Computed values

Compound  Space group  Case  Method  Remark  Result
NbLaCa2O6  R3, No. 146  Eu_Ca, 3a position (0, 0, 0), optimal growth conditions for forming this defect  r²SCAN with HSE06 band edges  -  formation energy with Fermi level at valence band top (charge +2) -3.71 eV; formation energy with Fermi level at valence band top (charge +1) -3.04 eV; formation energy with Fermi level at valence band top (charge 0) 0.11 eV
Zn3AuBa2  Fmmm, No. 69  -  r2SCAN  -  density 6.60 g/cm³; energy above competing phases 32 meV/atom; cohesive energy 2.37 eV/atom; states at Fermi level 0.56 per eV per atom
SnIn4Mg3  C2/m, No. 12  -  r2SCAN  -  plasma frequency 7.38 eV; rms Fermi velocity 10.9 ×10⁵ m/s; resistivity times mean free path 10.6 ×10⁻¹⁶ Ω m²; lowest plasma frequency 6.37 eV; highest plasma frequency 8.09 eV; resistivity times mean free path along best axis 9.40 ×10⁻¹⁶ Ω m²
ilmenite SnTiO3  -  N_O  r²SCAN+rVV10 with HSE06 band edges  -  transition level above valence band (0/-1) 0.01 eV; transition level below conduction band (0/-1) 1.88 eV
NaCaBeSi2O6F  P212121  -  r2SCAN  -  electron mass (along a) 0.49 m_e; electron mass (along b) 0.50 m_e; electron mass (along c) 0.54 m_e
413 MAX phase Ti4AlN3  -  -  BEEF-vdW  -  formation energy -1.41 eV/atom
Ni4MnMg  F-43m, No. 216  -  r2SCAN  -  site moments (Mg) -0.05 μB; site moments (Mn) 4.01 μB; site moments (Ni) 0.58 μB
L11 PtCu  R-3m  -  r2SCAN  -  shear modulus 82 GPa; Young's modulus 218 GPa
Cr2AlBaO8  P1, No. 1  -  r²SCAN+U  -  field gradient Vzz (Ba) -8.24 ×10²¹ V/m²; field gradient's asymmetry (Ba) 0.10; quadrupole coupling size (Ba) 47.0 MHz; highest NQR line (Ba) 23.5 MHz; field gradient Vzz (Al) -0.093 ×10²¹ V/m²; field gradient's asymmetry (Al) 0.50
Ga2MnBaGe  P4/mmm, No. 123  -  r2SCAN  -  states at the Fermi level 0.32 per eV per atom
BiSb2Te3  P-3m1  -  rev-vdW-DF2  -  density 6.98 g/cm³; energy above competing phases 42 meV/atom; states at Fermi level 0.03 per eV per atom
Ca3Au  Pnma  -  r2SCAN  -  calculated band gap with spin-orbit coupling 0.00 eV
AlInZnO4  Cmcm, No. 63  -  r2SCAN  -  electronic permittivity 3.68; ionic permittivity 7.95; refractive index 1.92; birefringence 0.030; reflectance below the gap 0.099; electronic polarisability 9.08 Å³ per formula unit
MgPtGa2  Cmcm  -  r2SCAN  -  plasma frequency 6.27 eV; rms Fermi velocity 8.85 ×10⁵ m/s; resistivity times mean free path 11.8 ×10⁻¹⁶ Ω m²; lowest plasma frequency 4.61 eV; highest plasma frequency 7.17 eV; resistivity times mean free path along best axis 9.52 ×10⁻¹⁶ Ω m²
cristobalite-type BAsO4  I-4, No. 82  As_i, optimal growth conditions for forming the defect  r²SCAN with HSE06 band edges  -  formation energy with Fermi level in mid gap 4.45 eV
Ni2Mn3SbP6O24  P1, No. 1  -  r²SCAN+U  -  nearest neighbours (P–O) 1.48 Å; nearest neighbours (Mn–O) 1.85 Å; nearest neighbours (Sb–O) 1.91 Å; nearest neighbours (Ni–O) 2.06 Å
Sb2Se3  C2/m, No. 12  -  r²SCAN + spin-orbit coupling  The undoped crystal's own electrons and holes change the coefficient by 10 μV/K or more up to 10¹⁸ per cm³ at 600 K and up to 10¹⁹ at 900 K, and the second set's often at heavier doping and lower temperature too. Those values, of which some even have their sign reversed, hang on the gap, and on giving electrons and holes the same relaxation time. r2SCAN usually makes a gap too narrow. HSE06 gives these bands a gap of 0.75 eV  undoped conductivity over relaxation time (300 K) 4.9e-05 ×10¹⁸ per Ω m s; undoped conductivity over relaxation time (600 K) 0.039 ×10¹⁸ per Ω m s; undoped conductivity over relaxation time (900 K) 0.50 ×10¹⁸ per Ω m s
PdF4  Fdd2, No. 43  temp. 600 K  r2SCAN  -  cubic forces at classical thermal displacements percent of harmonic 24; four phonon percent of heat carrying phonons scattering 25; tunnelling percent of conductivity 17
GaAlN2  P3m1  interstitial N  r²SCAN with HSE06 band edges  -  unpaired electrons (charge +2) 1; unpaired electrons (charge +1) 2; unpaired electrons (charge 0) 1; unpaired electrons (charge -1) 0.00
TaB2(0001) on LaGaO3(110)  -  -  r²SCAN+rVV10  this method failed a lab check: work of separation  work of separation 2.51 J/m²
MnSiTe3  R-3, No. 148  -  r²SCAN+rVV10  -  log moment slope with log volume 0.19; hydrostatic bulk modulus 24.5 GPa
scheelite-type MoCaO4  -  Ga_Ca, sublattice concentration 1/4  PBEsol  -  substitution energy 5.89 eV
SnIn5Mg4  P4/mmm, No. 123  -  r2SCAN  -  calculated band gap with spin-orbit coupling 0.00 eV
TaCs2SeCl5  I4mm, No. 107  -  r²SCAN+rVV10  -  energy above hull 0.0 meV/atom; cohesive energy 4.05 eV/atom; density 4.26 g/cm³; formation energy with spin-orbit coupling -1.925 eV/atom
MgBiF5  P21/c, No. 14  -  r2SCAN  -  electron density of states mass 0.93 m_e; effective density of conduction states at 300 K 2.2e+19 per cm³; distance to the next conduction band 0.82 eV; hole mass 6.7 m_e; hole density of states mass 11 m_e; effective density of valence states at 300 K 8.6e+20 per cm³
Al2YLaO6  Pmn21, No. 31  -  r2SCAN  -  shear modulus 123 GPa; Young's modulus 307 GPa
P3221 SiO2(10-10) on Pbca HfO2(010)  -  -  r²SCAN+rVV10  -  shortest distance across 1.64 Å
Cd2MgSe2S  Cmc21, No. 36  -  r²SCAN and r²SCAN+rVV10  -  electronic permittivity 5.25; ionic permittivity 3.06; refractive index 2.29; birefringence 0.018; reflectance below the gap 0.154; electronic polarisability 22.1 Å³ per formula unit
Al3SrSi  I4mm, No. 107  Vac_Sr^×, supercell of 45 atoms  r²SCAN+SOC  -  density of states within about 0.4 eV of the Fermi level 0.314 states/eV per atom
Pt8Zr  I4/mmm, No. 139  temperature: 300  Boltzmann equation in r²SCAN  -  mean width of the phonons, as a share of their frequency, at 300 K by the Boltzmann equation in r2SCAN 1.16 %
Sr2BiI  R-3m  -  HSE06  -  calculated least direct gap 1.58 eV; calculated band gap with spin-orbit coupling 1.03 eV; calculated least direct gap with spin-orbit coupling 1.06 eV
Pd4Ti2HfAs4  Pm, No. 6  -  r²SCAN + spin-orbit coupling  The undoped crystal's own electrons and holes change the coefficient by 10 μV/K or more up to 10²⁰ per cm³ at 300 K, up to 10²¹ at 600 K and up to 10²¹ at 900 K, and the second set's often at heavier doping and lower temperature too. Those values, of which some even have their sign reversed, hang on the overlap, and on giving electrons and holes the same relaxation time. r2SCAN can close a real gap. HSE06 gives these bands no gap  undoped conductivity over relaxation time (300 K) 14 ×10¹⁸ per Ω m s; undoped conductivity over relaxation time (600 K) 18 ×10¹⁸ per Ω m s; undoped conductivity over relaxation time (900 K) 22 ×10¹⁸ per Ω m s